When As1 La4 P1 S2 (P2/m) is calculated with r2SCAN+rVV10, the imaginary part of the interband dielectric function at 3 eV is 5.4 and the imaginary part of the interband dielectric function at 5 eV is 6.9.
When Ag3 Ir1 Y4 (P4/mmm) is calculated with r²SCAN, the imaginary part of the interband dielectric function at 0.5 eV is 66, the imaginary part of the interband dielectric function at 0.75 eV is 33, the imaginary part of the interband dielectric function at 1 eV is 17, the imaginary part of the interband dielectric function at 1.25 eV is 9.4, the imaginary part of the interband dielectric function at 1.5 eV is 5.7 and the imaginary part of the interband dielectric function at 2 eV is 7.2.
We ran r²SCAN on La4 Pb3 (I-43d) and found that its imaginary part of the interband dielectric function at 3 eV is 13 and its imaginary part of the interband dielectric function at 5 eV is 10.
We ran r²SCAN on Y4Ga2Ge5 (P2/m) and found that its imaginary part of the interband dielectric function at 0.5 eV is 33, its imaginary part of the interband dielectric function at 0.75 eV is 24, its imaginary part of the interband dielectric function at 1 eV is 22, its imaginary part of the interband dielectric function at 1.25 eV is 26, its imaginary part of the interband dielectric function at 1.5 eV is 30 and its imaginary part of the interband dielectric function at 2 eV is 25.
When Ag1 Au4 La5 (P4/mmm) is calculated with r²SCAN, the imaginary part of the interband dielectric function at 0.5 eV is 32, the imaginary part of the interband dielectric function at 0.75 eV is 27, the imaginary part of the interband dielectric function at 1 eV is 23, the imaginary part of the interband dielectric function at 1.25 eV is 19, the imaginary part of the interband dielectric function at 1.5 eV is 14 and the imaginary part of the interband dielectric function at 2 eV is 18.
We ran r²SCAN on Ge2 Mg1 Rh1 Sr1 (I-4m2) and found that its imaginary part of the interband dielectric function at 3 eV is 11 and its imaginary part of the interband dielectric function at 5 eV is 7.7.
We ran r²SCAN on Cu1 Sc2 Zn3 (Pmm2) and found that its imaginary part of the interband dielectric function at 0.5 eV is 72, its imaginary part of the interband dielectric function at 0.75 eV is 56, its imaginary part of the interband dielectric function at 1 eV is 27, its imaginary part of the interband dielectric function at 1.25 eV is 20, its imaginary part of the interband dielectric function at 1.5 eV is 17 and its imaginary part of the interband dielectric function at 2 eV is 11.
We ran r²SCAN on HfZrIrCu (F-43m) and found that its imaginary part of the interband dielectric function at 0.5 eV is 80, its imaginary part of the interband dielectric function at 0.75 eV is 45, its imaginary part of the interband dielectric function at 1 eV is 37, its imaginary part of the interband dielectric function at 1.25 eV is 26, its imaginary part of the interband dielectric function at 1.5 eV is 22 and its imaginary part of the interband dielectric function at 2 eV is 10.